Calculations on tetragonal Sm2MgCu2 [P4/mbm] with r2SCAN yield a density of 6.70 g cm⁻³ and a DOS(E$_F$) of 0.87 per eV per atom. With optB88-vdW, we obtain for a sheet of 1T-TiSe2 [P-3m1] (1 layer) a cleavage energy E$_{cl}$ of 0.41 J m-2. With HSE06, we obtain for orthorhombic BiTlKrO$_2$ [No. 63] a computed bandgap of 3.30 eV. Calculations on tetragonal Mn$_2$NaSbTe [No. 107] with r2SCAN yield a density of 4.49 g cm⁻³ and a cohesive energy per atom of 3.00 eV atom⁻¹.